First-principles data

| formula | space group | functional | result |
|---|---|---|---|
| K2SnBr6 | Pnnm | r2SCAN+rVV10 | volume of the conventional unit cell 652.7 Å³; number of formula units Z 2 |
| SbGaSe2Te | R3m | r2SCAN+D3(BJ) | volume of the conventional unit cell (hexagonal axes) 422.5 Å³; number of atoms in the cell 15 |
| Ca1 Ge1 Mg1 | Pnma, orthorhombic | PET-OMAD-S (machine-learned potential) | volume of the conventional unit cell (Z = 4) 271.9 Å³ |
| MgZnRb2F6 | Fm-3m | r2SCAN | volume of the conventional unit cell 544.5 Å³; number of formula units Z 4; volume per atom 13.61 Å³ |
| B4 Fe4 Sc1 Y1 | P4/mmm, tetragonal | r2SCAN | volume of the conventional unit cell (10 atoms) 111.7 Å³ |
| Pt5 S3 Se5 Te2 | P3m1, trigonal | optB88-vdW | volume of the conventional unit cell 333.4 Å³; number of atoms in the cell 15 |
| MgLuAlO4 | Imma | HSE06 | volume of the conventional unit cell (28 atoms) 323.2 Å³ |
| Al4 Cu1 Pt2 Rh1 | P4mm, tetragonal | r2SCAN+SOC | volume of the conventional unit cell (8 atoms) 110.1 Å³; volume per atom 13.76 Å³ |